Simulation summary

[r2SCAN] Y6BiP3Se2 (space group C2/m, No. 12): intensity reflection coefficient at 450 nm = 31 %, intensity reflection coefficient at 550 nm = 27 %, intensity reflection coefficient at 633 nm = 26 %, intensity reflection coefficient at 650 nm = 26 %
[r2SCAN] ScPdGe (space group Pnma): intensity reflection coefficient at 450 nm = 46 %, intensity reflection coefficient at 550 nm = 46 %, intensity reflection coefficient at 633 nm = 49 %, intensity reflection coefficient at 650 nm = 50 %